We ran r2SCAN+rVV10 on C14H20MnN2O10 in P-1 and found that its mean spins with what they induce (Mn) is 5 μB.
We ran r2SCAN on Ag3RuBr2F6 in C2/m and found that its mean spins with what they induce (Ru) is 3 μB.
We ran r2SCAN on Y2MgIrO6 in R3 and found that its mean spins with what they induce (Ir) is 0.96 μB.
When MnInCl6 in C2 is calculated with r2SCAN+U+rVV10, the mean spins with what they induce (Mn) is 4 μB.
When NaGdTiO4 in Pbcm is calculated with r2SCAN, the mean spins with what they induce (Gd) is 7 μB.
We ran r2SCAN on CuMgO2 in I41/amd and found that its mean spins with what they induce (Cu) is 0.70 μB.
When CoGaRhO4 in P4122 is calculated with r2SCAN+U, the mean spins with what they induce (Co) is 3 μB.
When Sr2CrN3 in Cmcm is calculated with r2SCAN, the mean spins with what they induce (Cr) is 0.37 μB.
When CrSnO(BO3) in Pnma is calculated with r2SCAN+U, the mean spins with what they induce (Cr) is 3 μB.
We ran r2SCAN on TaV2Sn in P4/mmm (remark: The state that began with all its spins parallel has moments of quite other sizes, and lies 78 meV per spin above this order in r2SCAN, which is far more than in the model. So its spins don't follow the model, and none of these values can be relied on) and found that its mean spins with what they induce (V) is 1.59 μB.
We ran r2SCAN on Nb2MoO6 in C2/m and found that its mean spins with what they induce (Nb) is 1.01 μB and its mean spins with what they induce (Mo) is 2.51 μB.
When BiFeO3 in Pm is calculated with r2SCAN, the mean spins with what they induce (Fe) is 4.77 μB.
We ran r2SCAN on Sr3Fe2MoO9 in P-3m1 and found that its mean spins with what they induce (Fe) is 4.71 μB.
We ran r2SCAN on BaMnAsO6 in P312 and found that its mean spins with what they induce (Mn) is 1.99 μB.
When MnSnF6 in Fm-3m is calculated with r2SCAN+U, the mean spins with what they induce (Mn) is 5 μB.
We ran r2SCAN+U on Cd4CrPaO8 in R3m and found that its mean spins with what they induce (Cr) is 3 μB.